First-principles data

- CaGe2P2 [R-3m]: HSE06 computed band gap 0.00 eV
- KNaB₂O₄ [R32, No. 155]: r2SCAN computed band gap 4.71 eV
- LiLaSiO₄ [Cc, No. 9]: HSE06 computed band gap 6.99 eV
- Mg₃Au [P6₃/mmc, No. 194]: PBEsol computed band gap 0.00 eV
- alpha-cristobalite SiO₂: HSE06@PBE computed band gap 7.41 eV [experiment: SiO2 (phase not stated): band gap = 8.8 eV]
- InGa₃Te₄ [P3m1, No. 156], +3% biaxial strain in the (0001) plane: HSE06 (remark: doubtful: the step to a band edge, which was taken from another method's bands, may not hold here) computed band gap 0.00 eV
- NaVO₂(OH)₂ [Pc, No. 7]: GW (G0W0 from r²SCAN) computed band gap 5.70 eV
- EuAu₄Ge₂ [Cmmm, No. 65]: r2SCAN computed band gap 0.00 eV
- B1 BaS: LDA computed band gap 1.97 eV [experiment: band gap = 3.81 eV (NaCl type, single crystal, 2 K, indirect, X conduction band to Γ valence band)]
- Li7AuN2 [Cmmm], start: r²SCAN: GW (G0W0 from r²SCAN) computed band gap 0.57 eV
- CsKTeO3 [P-3m1]: r2SCAN computed band gap 3.86 eV
- BaO [P6₃/mmc, No. 194]: DD-r²SCANH with spin-orbit coupling computed band gap 4.56 eV [experiment: BaO (rocksalt, Fm-3m): band gap = 4.0 eV]